With r2SCAN+rVV10, we obtain for TlBiSn6Te8 (space group Fm-3m) a unit cell volume of 2074 Å³, a number of formula units Z of 4 and a volume per atom of 32.40 Å³.

With MACE-MPA-0 (machine-learned potential), we obtain for TiV2C2 (space group Immm) a unit cell volume (Z = 2) of 111.2 Å³.

With PET-OMat-S (machine-learned potential), we obtain for Cs2CuAsBr6 (space group P4/mmm) a unit cell volume (Z = 1) of 323.0 Å³.

Calculations on AlSe (space group R-3m) with PET-OMat-S+D3(BJ) (machine-learned potential) yield a unit cell volume (hexagonal axes) of 295.2 Å³ and a number of atoms in the cell of 12.

Calculations on Sc2Te3 (space group P21/m) with PBEsol yield a unit cell volume (10 atoms) of 287.6 Å³.

Calculations on MgC (space group Fm-3m) with r²SCAN yield a unit cell volume (Z = 4) of 99.20 Å³ and a volume per atom of 12.40 Å³.

Calculations on CdMnSe2 (space group P-3m1) with SevenNet-l3i5 (machine-learned potential) (remark: not the ground state) yield a unit cell volume (Z = 1) of 89.20 Å³ and a volume per atom of 22.30 Å³.

With r²SCAN, we obtain for LiMg2Bi (space group Fm-3m) a unit cell volume (Z = 4) of 388.5 Å³.

With PBE, we obtain for KAu3S2 (space group C2/m) a unit cell volume of 678.0 Å³ and a number of atoms in the cell of 24.

Calculations on Li2Mn2F7 (space group P-1) with r2SCAN+U yield a unit cell volume of 277.0 Å³ and a number of formula units Z of 2.

With r²SCAN, we obtain for LaMgNi2Ga2 (space group P-3m1) a unit cell volume of 108.1 Å³ and a number of formula units Z of 1.

With SevenNet-l3i5 (machine-learned potential), we obtain for HfZr2N3 (space group P-3m1) a unit cell volume (Z = 1) of 72.54 Å³.

Calculations on Ti2W3 (space group Fmmm) with r²SCAN yield a unit cell volume (Z = 4) of 319.7 Å³ and a volume per atom of 15.99 Å³.

With PBE0, we obtain for SrHfO3 (space group Pnma) a unit cell volume (20 atoms) of 273.0 Å³ and a volume per atom of 13.65 Å³.

With HSE06, we obtain for Cs2Pd2RhSe4 (space group Fmmm) a unit cell volume (36 atoms) of 1084 Å³ and a volume per atom of 30.12 Å³.

Calculations on Ag9InGeBi (space group P3m1) with AM05 yield a unit cell volume of 220.6 Å³, a number of formula units Z of 1 and a volume per atom of 18.38 Å³.

With HSEsol, we obtain for CaZn2O3 (space group Immm) a unit cell volume (Z = 2) of 134.5 Å³.

With r²SCAN, we obtain for Li7AlNb2O10 (space group P1) a unit cell volume of 179.8 Å³ and a number of formula units Z of 1.

With r²SCAN, we obtain for TiV2Sb (space group Ama2) a unit cell volume (16 atoms) of 253.8 Å³.

Calculations on GaAl3N3P (space group P3m1) with r2SCAN+rVV10 yield a unit cell volume of 106.4 Å³ and a number of atoms in the cell of 8.

Calculations on Ca2In (space group Pnma) with PBEsol yield a unit cell volume of 370.1 Å³, a number of atoms in the cell of 12 and a volume per atom of 30.84 Å³.

With PBE0, we obtain for LuCd4O(BO3)3 (space group Cm) a unit cell volume of 424.8 Å³ and a number of formula units Z of 2.

Calculations on Sc3Rh3Ge2Si (space group P-62m) with r²SCAN yield a unit cell volume of 144.7 Å³, a number of formula units Z of 1 and a volume per atom of 16.07 Å³.

With MACE-MPA-0 (machine-learned potential), we obtain for ZrCo3B (space group Pm-3m) a unit cell volume of 58.37 Å³, a number of atoms in the cell of 5 and a volume per atom of 11.67 Å³.